First-principles data

formula & symmetry & functional & result \\
\hline
NaRhPtBi & F-43m & PBEsol & volume of the conventional unit cell 283.3 Å³; number of formula units Z 4; volume per atom 17.71 Å³ \\
bismuth(III) telluride & R$\bar{3}$m, #166 & revPBE+D3(BJ) & volume of the conventional unit cell (hexagonal axes, Z = 3) 489.8 Å³ \\
V$_{2}$CoAuNi$_{8}$ & P$\bar{4}$m2, #115 & PBEsol & volume of the conventional unit cell 136.8 Å³; number of atoms in the cell 12 \\
Fe$_{3}$Sn$_{2}$Pb & P$\bar{6}$m2, #187 & PBEsol & volume of the conventional unit cell 106.9 Å³; number of atoms in the cell 6 \\